Calculated properties

r2SCAN+rVV10 predicts that Ba2Ni2Ga in P-3m1 has a mean surface energy of the equilibrium shape of 0.52 J/m², a share of the equilibrium shape on its main form of face of 40 %, a flatness of the equilibrium shape of 1.9, an elongation of the equilibrium shape of 1, a sphericity of the equilibrium shape of 0.86 and a formation energy of a 5 nm particle of -0.115 eV per atom.

r²SCAN gives TlLaThTiO6 in P4/nmm a mean surface energy of the equilibrium shape of 0.23 J/m², a share of the equilibrium shape on its main form of face of 78 %, a flatness of the equilibrium shape of 8.17, an elongation of the equilibrium shape of 1, a sphericity of the equilibrium shape of 0.49 and a formation energy of a 5 nm particle of -3.245 eV per atom.

r2SCAN+rVV10 gives Ba2Sb in I4/mmm a mean surface energy of the equilibrium shape of 0.48 J/m², a share of the equilibrium shape on its main form of face of 33 %, a flatness of the equilibrium shape of 1, an elongation of the equilibrium shape of 1.05, a sphericity of the equilibrium shape of 0.91 and a formation energy of a 5 nm particle of -0.932 eV per atom.

r2SCAN+rVV10 predicts that RbBi2 in P6_3/mmc has a mean surface energy of the equilibrium shape of 0.33 J/m², a share of the equilibrium shape on its main form of face of 44 %, a flatness of the equilibrium shape of 1.06, an elongation of the equilibrium shape of 1, a sphericity of the equilibrium shape of 0.97 and a formation energy of a 5 nm particle of -0.254 eV per atom.

r²SCAN predicts that TlB4O6 in R-3 has a mean surface energy of the equilibrium shape of 0.17 J/m², a share of the equilibrium shape on its main form of face of 66 %, a flatness of the equilibrium shape of 3.38, an elongation of the equilibrium shape of 1, a sphericity of the equilibrium shape of 0.64 and a formation energy of a 5 nm particle of -2.216 eV per atom.

BEEF-vdW predicts that perovskite SrFeO3 has a mean surface energy of the equilibrium shape of 0.824 J/m², a flatness of the equilibrium shape of 1, an elongation of the equilibrium shape of 1, a sphericity of the equilibrium shape of 0.96 and a formation energy of a 5 nm particle of -1.960 eV per atom.

r²SCAN gives B7AsO12 in P2_1/c (remark: with most of the surface rearranged) a mean surface energy of the equilibrium shape of 0.17 J/m², a share of the equilibrium shape on its main form of face of 44 % and a flatness of the equilibrium shape of 1.86.

r2SCAN+rVV10 predicts that Pb3Ti2O7 in Cmc2_1 has a mean surface energy of the equilibrium shape of 0.57 J/m², a share of the equilibrium shape on its main form of face of 55 % and a flatness of the equilibrium shape of 2.25.

r²SCAN predicts that LaTh2C6 in C2/c has a mean surface energy of the equilibrium shape of 0.94 J/m², a share of the equilibrium shape on its main form of face of 63 %, a flatness of the equilibrium shape of 1.13, an elongation of the equilibrium shape of 1.02, a sphericity of the equilibrium shape of 0.81 and a formation energy of a 5 nm particle of -0.220 eV per atom.

r²SCAN gives CaMg4Zn in Pmma a mean surface energy of the equilibrium shape of 0.77 J/m², a share of the equilibrium shape on its main form of face of 40 %, a flatness of the equilibrium shape of 1.04, an elongation of the equilibrium shape of 1.04, a sphericity of the equilibrium shape of 0.95 and a formation energy of a 5 nm particle of 0.041 eV per atom.